Computed values

| Compound | Space group | System | Method | Result |
|---|---|---|---|---|
| PuRu2 | P63/mmc | - | GGA-PBEsol | enthalpy of formation -0.19 eV/atom |
| wurtz-stannite Li$_2$CdSiS$_4$ | - | point defect F$_{\mathrm{S}}$, 4b site (0.22, 0.83, 0.88), under growth conditions most favorable to the defect | r2SCAN with HSE06 band edges | defect formation energy at mid-gap 0.93 eV |